Q: What does DFT (r2SCAN) give for Ti10Sn7 (space group P-31m)?
A: The Ti–Sn nearest-neighbor distance is 2.68 Å and the d_NN(Ti–Ti) is 2.79 Å.

Task: estimate the DFT (r2SCAN) result for AgO8SrW2 (space group P-1).
Answer: W–O nearest-neighbor distance 1.75 Å, Ag–O nearest-neighbor distance 2.10 Å and Sr–O nearest-neighbor distance 2.45 Å